DFT results

| Crystal | Space group | Theory | Vibrational zero-point energy calculated with a machine learning force field [meV per atom] | MLIP vibrational entropy S_vib at 298 K [J/(mol K)] |
|---|---|---|---|---|
| AlSiNSeF2 | Cc | PET-MAD, harmonic, on a structure that the potential relaxed and DFT didn't | 73.0 | 115.2 |